Calculated properties

[r²SCAN] monoclinic Na3MnCr2S6 (C2/m): cell volume = 434.2 Å³, number of atoms in the cell = 24
[r²SCAN] NiPt6Zn5 (Immm): volume of the conventional unit cell (Z = 2) = 335.8 Å³
[r²SCAN] rhombohedral Ba2Pd6SnP (R-3m): unit cell volume (hexagonal axes, 30 atoms) = 665.7 Å³, volume per atom = 22.19 Å³
[r²SCAN+rVV10] trigonal Zr4C3Bi2 (P-3m1): volume of the unit cell (Z = 1) = 165.2 Å³